Compound	Symmetry	Theory	Remark	Result
Tl3VO4 (thallium(I) orthovanadate)	Imm2, orthorhombic	r2SCAN	-	conventional cell volume 314.6 Å³; number of formula units Z 2
Ti4S3O3	C2, monoclinic	r2SCAN	doubtful	conventional cell volume 293.1 Å³; number of formula units Z 2
KSrSn	P63/mmc, hexagonal	r2SCAN+rVV10	-	conventional cell volume 220.4 Å³; number of formula units Z 2; volume per atom 36.74 Å³
IrRu3Pt2Ni2Si8	Cm, monoclinic	N12	-	conventional cell volume 414.6 Å³; number of formula units Z 2
FeAlO(PO4)	C2/m	r2SCAN	-	conventional cell volume 370.9 Å³; number of formula units Z 4; volume per atom 11.59 Å³
MgC6	P6/mmm, hexagonal	PBE	-	conventional cell volume (Z = 1) 123.5 Å³; volume per atom 17.65 Å³
Zr4FeNiAs2	Pm, monoclinic	rVV10	-	conventional cell volume (8 atoms) 145.4 Å³
BVSi2	R3m	PBE	-	conventional cell volume (hexagonal axes, Z = 3) 149.9 Å³